DFT (r2SCAN) gives orthorhombic La3PbTe4 [Cmmm, orthorhombic] a volume of the conventional unit cell of 553.2 Å³ and a number of atoms in the cell of 16. PET-OMat-S (machine-learned potential) gives tetragonal AgNaB2Se4 [I422, tetragonal] a volume of the conventional unit cell (Z = 2) of 309.2 Å³. optB88-vdW predicts that tetragonal Ru2CaGe2 [I4/mmm, tetragonal] has a volume of the conventional unit cell (10 atoms) of 186.7 Å³ and a volume per atom of 18.67 Å³. rVV10 predicts that Cu2SnCl6 [R3] has a volume of the conventional unit cell (hexagonal axes) of 636.0 Å³, a number of formula units Z of 3 and a volume per atom of 23.55 Å³. SevenNet-0 (machine-learned potential) gives tetragonal SnNbPb2O6 [P4/mmm, tetragonal] a volume of the conventional unit cell (10 atoms) of 140.5 Å³ and a volume per atom of 14.05 Å³. DFT (r2SCAN) predicts that hexagonal Rb6ICl5 [P-62m, hexagonal] has a volume of the conventional unit cell (12 atoms) of 460.9 Å³. DFT (r2SCAN) predicts that tetragonal Al4P2AsSb [P-42m, tetragonal] has a volume of the conventional unit cell of 185.1 Å³ and a number of formula units Z of 1. rev-vdW-DF2 predicts that monoclinic Sn2HfS4Se2 [C2/m, monoclinic] has a volume of the conventional unit cell (18 atoms) of 430.8 Å³. DFT-PBEsol predicts that tetragonal Pt6Ni2Sr4Si7Ge [I-42m, tetragonal] has a volume of the conventional unit cell of 707.1 Å³ and a number of formula units Z of 2. hybrid DFT (HSE06) predicts that trigonal Au2Mg2Ca3P4 [P-3m1, trigonal] has a volume of the conventional unit cell (Z = 1) of 233.1 Å³. DFT (r2SCAN) predicts that trigonal Sn4Au4Sc [P3m1, trigonal] has a volume of the conventional unit cell (9 atoms) of 206.1 Å³ and a volume per atom of 22.90 Å³. PET-OMat-S (machine-learned potential) predicts that CeAlSi [I41md] has a volume of the conventional unit cell of 256.5 Å³, a number of formula units Z of 4 and a volume per atom of 21.38 Å³. r²SCAN+U gives triclinic Cu3(AsO4)2 (copper(II) orthoarsenate) [P-1, triclinic] a volume of the conventional unit cell (Z = 1) of 153.3 Å³ and a volume per atom of 11.79 Å³. DFT-PBEsol gives B20 RuGe [P213] a volume of the conventional unit cell (8 atoms) of 113.1 Å³. DFT (r2SCAN) gives monoclinic Ta3GaN6 [C2, monoclinic] a volume of the conventional unit cell of 1997 Å³, a number of atoms in the cell of 160 and a volume per atom of 12.48 Å³. hybrid DFT (HSE06) predicts that rhombohedral Cu2Si [R-3m, rhombohedral] has a volume of the conventional unit cell (hexagonal axes) of 238.7 Å³ and a number of atoms in the cell of 18. r²SCAN+U gives kagome-staircase nickel orthovanadate a volume of the conventional unit cell (52 atoms) of 555.9 Å³. EAM (force field) gives cubic Pd (palladium) [Im-3m, cubic] a volume of the conventional unit cell (2 atoms) of 30.34 Å³. r²SCAN+rVV10 predicts that orthorhombic AuBrF [Ibam, orthorhombic] has a volume of the conventional unit cell (24 atoms) of 514.3 Å³. hybrid DFT (HSE06) predicts that La12BiNb3O28 [P1] has a volume of the conventional unit cell (Z = 1) of 683.3 Å³. DFT (r2SCAN) gives hexagonal SnMn2 [P63/mmc, hexagonal] a volume of the conventional unit cell (Z = 2) of 106.5 Å³ and a volume per atom of 17.75 Å³. r²SCAN+rVV10 predicts that K8SrPb3Cl16 [C2/m] has a volume of the conventional unit cell of 1711 Å³ and a number of atoms in the cell of 56. PW91 predicts that A15 V3Sb has a volume of the conventional unit cell (8 atoms) of 120.3 Å³. HISS gives ZrSi2-type hafnium digermanide a volume of the conventional unit cell of 211.0 Å³ and a number of formula units Z of 4.